Calculated properties

crystal; method; computed band gap [eV]
wurtzite-derived zinc silicon nitride; HSE06; 4.86